First-principles data

| Compound | Symmetry | System | Theory | Remark | Result |
|---|---|---|---|---|---|
| rhombohedral CdCN2 | R-3m | +1% biaxial strain parallel to (0001), zero out-of-plane strain | r2SCAN | - | lowest zone-center optical phonon frequency (negative if imaginary) 183.3 cm^-1; average high-frequency dielectric constant 4.130; isotropically averaged refractive index n(λ → ∞) 2.032; double refraction (n_e − n_o) 0.642 |
| ScTaO4 | Pnc2 | Zr on Sc's site | r2SCAN with HSE06 band edges | further charges may be stable | no. of unpaired electrons for defect charge +1 0.00; no. of unpaired electrons for defect charge 0 1 |
| monoclinic ZrScSr2O6 | C2/m | - | HSE06 | - | theoretical band gap in one spin channel 5.92 eV |
| orthorhombic NiLiGeO4 | Imma | - | r2SCAN+U | - | E_hull 7 meV atom⁻¹; density ρ 5.00 g/cm3 |